{"formula": "HfTa2VC3", "sg": "R3m", "xc": "PBEsol+DMFT", "electronic specific heat coefficient [mJ/(mol K²)]": 13.769}
{"formula": "tetragonal GaMn₂V", "sg": "P4/mmm", "xc": "PBEsol+DMFT", "electronic specific heat coefficient [mJ/(mol K²)]": 69.00}
{"formula": "tetragonal C₄Ca₃Fe₄La", "sg": "I4mm", "case": "-1.5% biaxial strain in the (100) plane", "xc": "PBEsol+DMFT", "electronic specific heat coefficient [mJ/(mol K²)]": 25.37}
{"formula": "tetragonal Au₃MnTi₄", "sg": "P4/mmm", "case": "on the lattice of Ti4MnCu3", "xc": "PBEsol+DMFT", "electronic specific heat coefficient [mJ/(mol K²)]": 26.464}
{"formula": "cubic ordered Ta₀.₅Nb₀.₅W", "sg": "Fm3̄m", "xc": "PBEsol+DMFT", "electronic specific heat coefficient [mJ/(mol K²)]": 3.250}
{"formula": "cubic GePd", "sg": "P2₁3", "xc": "PBEsol+DMFT", "electronic specific heat coefficient [mJ/(mol K²)]": 0.960}
{"formula": "tetragonal CoSn₄", "sg": "P4/nbm", "xc": "PBEsol+DMFT", "electronic specific heat coefficient [mJ/(mol K²)]": 6.750}
{"formula": "cubic CoHfPtZr", "sg": "F4̄3m", "xc": "PBEsol+DMFT", "electronic specific heat coefficient [mJ/(mol K²)]": 16.356}